DFT results

Formula; Space group; Theory; Remark; Result
In2BiTlBr6; #14; r2SCAN+rVV10; -; "energy above the hull (EAH) 77 meV/atom; cohesive energy of the solid 2.71 eV atom⁻¹; density ρ 5.41 g/cm^3; E_form (SOC) -0.746 eV atom⁻¹"
Ca6PdAg; I4/mmm; r2SCAN; -; "energy above the hull (EAH) 65 meV/atom; cohesive energy of the solid 2.67 eV atom⁻¹; density ρ 2.90 g/cm^3"
C12H7CeN2O7; #9; r2SCAN+rVV10; -; "energy above the hull (EAH) 184 meV/atom; cohesive energy of the solid 5.66 eV atom⁻¹; density ρ 2.46 g/cm^3"
CuCeBaS3; #63; r2SCAN+rVV10; -; "energy above the hull (EAH) 0.0 meV/atom; cohesive energy of the solid 5.29 eV atom⁻¹; density ρ 4.97 g/cm^3"
NiAuF6; C2/c; r2SCAN+U; -; "energy above the hull (EAH) 54 meV/atom; density ρ 6.26 g/cm^3; E_form (SOC) -1.530 eV atom⁻¹"
YCsTe3O8; #148; r2SCAN; -; "energy above the hull (EAH) 0.0 meV/atom; cohesive energy of the solid 4.46 eV atom⁻¹; density ρ 5.37 g/cm^3; E_form (SOC) -1.807 eV atom⁻¹"
CsCuBrCl; Cmcm; r2SCAN+rVV10; -; "energy above the hull (EAH) 20 meV/atom; cohesive energy of the solid 3.28 eV atom⁻¹; density ρ 4.41 g/cm^3"
Li2CeNiO4; I-4m2; r2SCAN+U; -; "energy above the hull (EAH) 75 meV/atom; density ρ 5.31 g/cm^3"
Cd4RbP3; #166; r2SCAN+rVV10; -; "energy above the hull (EAH) 0.0 meV/atom; cohesive energy of the solid 2.38 eV atom⁻¹; density ρ 5.24 g/cm^3"
ScLaO2S; #99; r2SCAN; -; "energy above the hull (EAH) 29 meV/atom; cohesive energy of the solid 6.72 eV atom⁻¹; density ρ 4.48 g/cm^3"
Cs2KTbF6; I4/m; r2SCAN; 4f levels left out; "energy above the hull (EAH) 0.0 meV/atom; density ρ 4.54 g/cm^3"
PuHg2F8; #82; r2SCAN+U; -; "energy above the hull (EAH) 35 meV/atom; density ρ 7.97 g/cm^3"
YLaRb2Te4; #10; r2SCAN+rVV10; -; "energy above the hull (EAH) 7 meV/atom; cohesive energy of the solid 4.23 eV atom⁻¹; density ρ 4.88 g/cm^3; E_form (SOC) -1.688 eV atom⁻¹"
VZrSr2O6; #62; r2SCAN+U; -; "energy above the hull (EAH) 26 meV/atom; density ρ 5.37 g/cm^3"
Sm2LaTl3Te6; #12; r2SCAN+rVV10; 4f levels left out; "energy above the hull (EAH) 1 meV/atom; density ρ 7.03 g/cm^3; E_form (SOC) -1.237 eV atom⁻¹"
PdTeBrCl; #2; r2SCAN+rVV10; -; "energy above the hull (EAH) 4 meV/atom; cohesive energy of the solid 2.98 eV atom⁻¹; density ρ 5.69 g/cm^3; E_form (SOC) -0.535 eV atom⁻¹"
V4Bi3EuO16; #115; r2SCAN; -; "energy above the hull (EAH) 5 meV/atom; cohesive energy of the solid 5.38 eV atom⁻¹; density ρ 6.03 g/cm^3; E_form (SOC) -2.260 eV atom⁻¹"
ErKFr2Cl6; #225; r2SCAN+rVV10; 4f levels left out; "energy above the hull (EAH) 0.0 meV/atom; density ρ 4.25 g/cm^3; E_form (SOC) -2.530 eV atom⁻¹"
LiKSb2Se4; #63; r2SCAN+rVV10; -; "energy above the hull (EAH) 34 meV/atom; cohesive energy of the solid 3.10 eV atom⁻¹; density ρ 4.81 g/cm^3; E_form (SOC) -0.725 eV atom⁻¹"
VRb2OF4; #33; r2SCAN+U; -; "energy above the hull (EAH) 0.0 meV/atom; density ρ 3.96 g/cm^3"
YNdRb2Se4; #10; r2SCAN+rVV10; 4f levels left out; "energy above the hull (EAH) 4 meV/atom; density ρ 4.79 g/cm^3"
Nb3TeCl7; #164; r2SCAN+rVV10; -; "energy above the hull (EAH) 0.0 meV/atom; cohesive energy of the solid 4.46 eV atom⁻¹; density ρ 4.18 g/cm^3; E_form (SOC) -1.545 eV atom⁻¹"
MnCs4Ge3Br12; #229; r2SCAN+U+rVV10; -; "energy above the hull (EAH) 19 meV/atom; density ρ 4.48 g/cm^3"
C9H18Cl4N3O2P3; #2; r2SCAN+rVV10; -; "energy above the hull (EAH) 165 meV/atom; cohesive energy of the solid 4.19 eV atom⁻¹; density ρ 1.67 g/cm^3"